Crystal & Symmetry & Functional & Remark & Result \\
\hline
CrTiNbO6 & P42nm & r2SCAN+U & - & total magnetic moment per formula unit 0.00 μB \\
MnVB$_6$ & Cm & WC & another spin order may be lower & total spin moment 0.78 μB/formula unit \\
NbCo$_4$Pt & F$\bar{4}$3m & hybrid DFT (HSE06) & - & total magnetic moment 6.89 μB/formula unit \\
NaLa2CoO6 & P21/c & DFT-PBE & - & net magnetic moment 2.0 μB/formula unit \\
Ti$_3$B$_2$ & Cmmm & DFT (r2SCAN) & the magnetic order is undecided & total magnetic moment per formula unit 0.00 μB \\
PbHgS$_2$ & R$\bar{3}$m & r2SCAN+rVV10 & - & magnetic moment 0.00 μB/formula unit \\
CsCl-type ZrCo & - & AM05 & - & total spin moment 0.00 μB per formula unit \\
Ir2PrSb2 & P4/nmm & DFT (r2SCAN) & 4f moments left out & total spin moment per formula unit 0.00 μB \\